Calculated properties

crystal & theory & density [g/cm³] & formation energy with respect to competing phases [meV per atom] & cohesive energy per atom [eV per atom] & N(E_F) [per eV per atom] \\
\hline
trirutile Li₂CrF₆ & GGA-PBE & 3.06 & -26 & 4.32 & 0.37 \\